DFT results

GGA-PBEsol gives YCdSn intermetallic (space group No. 62) a net moment of 0.00 μB/formula unit. r²SCAN predicts that potassium barium uranium oxide (K4BaU3O12) (space group No. 229) has a net moment of 0.00 μB/formula unit.